At the r²SCAN level, Pd8Bi2Se [Immm] shows a resistivity–mean free path product along the worst axis of 34.1 ×10⁻¹⁶ Ω m².
At the r²SCAN level, VMnRuGa [P4mm] shows a resistivity–mean free path product along the worst axis of 88.3 ×10⁻¹⁶ Ω m² and a spin polarization of the current of 50 %.
At the r2SCAN+rVV10 level, Ba6BiS2I3 [C2/m] shows a resistivity–mean free path product along the worst axis of 42.2 ×10⁻¹⁶ Ω m².
According to r²SCAN, Ti2MnIr2AgAl2 [P-4m2] has a resistivity–mean free path product along the worst axis of 24.4 ×10⁻¹⁶ Ω m².
At the r²SCAN level, MoRh6Ga [P4/mmm] shows a resistivity–mean free path product along the worst axis of 16.2 ×10⁻¹⁶ Ω m².
According to r²SCAN, Hf4PdAu [P4/mmm] has a resistivity–mean free path product along the worst axis of 24.0 ×10⁻¹⁶ Ω m².
At the r2SCAN+rVV10 level, LiYbBi [Pnma] shows a resistivity–mean free path product along the worst axis of 184 ×10⁻¹⁶ Ω m².
According to r²SCAN, CaIrGe [P21/c] has a resistivity–mean free path product along the worst axis of 52.7 ×10⁻¹⁶ Ω m².